Computed values

compound	symmetry	theory	result
TaYSr2O6	#225	r2SCAN	unit cell volume (40 atoms) 580.8 Å³
wurtzite MgTe	P63mc	PBEsol	unit cell volume (4 atoms) 133.4 Å³; volume per atom 33.36 Å³
InSc3O6	#54	r2SCAN	unit cell volume 976.8 Å³; number of atoms in the cell 80; volume per atom 12.21 Å³
Cs2NiCl5	I4mm	r2SCAN	unit cell volume 531.3 Å³; number of atoms in the cell 16; volume per atom 33.21 Å³
Al2CuRh	#225	optB88-vdW	unit cell volume (16 atoms) 216.0 Å³
Al8W	#139	PET-OMat-S (machine-learned potential)	unit cell volume 287.9 Å³; number of atoms in the cell 18
KBiF4	P4/mmm	r2SCAN	unit cell volume 98.16 Å³; number of atoms in the cell 6; volume per atom 16.36 Å³
CoScC2	#129	HSE06	unit cell volume 78.99 Å³; number of atoms in the cell 8
Zn4CdTe5	#160	HSE06+D3	unit cell volume (hexagonal axes) 861.6 Å³; number of formula units Z 3
SnZrGe2O8	#2	PBE	unit cell volume 124.5 Å³; number of atoms in the cell 12
HfRu2N3	P-3m1	PBE+rVV10L	unit cell volume (Z = 1) 61.39 Å³; volume per atom 10.23 Å³
half-Heusler NiYAs	-	r2SCAN	unit cell volume (12 atoms) 223.1 Å³; volume per atom 18.59 Å³
WDyN3	#33	r2SCAN	unit cell volume (Z = 4) 240.0 Å³; volume per atom 12.00 Å³
Gd3Ga5O12	Ia-3d	r2SCAN	unit cell volume (160 atoms) 1896 Å³; volume per atom 11.85 Å³
TaIr2HfSr4O12	#148	r2SCAN	unit cell volume (hexagonal axes) 766.8 Å³; number of formula units Z 3
Nb3TaC2P2	#156	PET-MAD-S 1.6 (machine-learned potential)	unit cell volume (8 atoms) 109.2 Å³